Calculated properties

Q: What does r2SCAN+SOC give for La3In2 (I4/mmm)?
A: The cell volume is 319.6 Å³ and the number of formula units Z is 2.

Task: estimate the SevenNet-l3i5 (machine-learned potential) result for Zn₄HgSe₄Te (Imm2).
Answer: cell volume V 523.0 Å³ and number of atoms in the cell 20

Q: What does PBE give for CuRuTaTi (F-43m)?
A: The conventional cell volume (Z = 4) is 243.5 Å³.

Task: estimate the r2SCAN+rVV10 result for SrRhSi (P4/nmm).
Answer: unit cell volume 145.8 Å³ and number of atoms in the cell 6

Task: estimate the MACE-MPA-0 (machine-learned potential) result for WZnBa₂O₆ (Fm-3m).
Answer: volume of the unit cell 563.2 Å³ and number of formula units Z 4

Q: What does r2SCAN give for Sc3AuZn2 (P-3m1)?
A: The unit cell volume is 112.6 Å³ and the number of atoms in the cell is 6.

Task: estimate the r2SCAN result for NbBiO₄ (P-1).
Answer: unit-cell volume 330.0 Å³ and number of formula units Z 4

Q: What does r2SCAN give for GeSi7 (P-43m)?
A: The volume of the unit cell (8 atoms) is 163.3 Å³ and the volume per atom is 20.41 Å³.